{"compound": "Ba2Ni5Sn4", "space_group": "C2/m", "method": "r2SCAN meta-GGA", "R(450 nm) [%]": 39, "R(550 nm) [%]": 41, "R(633 nm) [%]": 48, "R(650 nm) [%]": 49}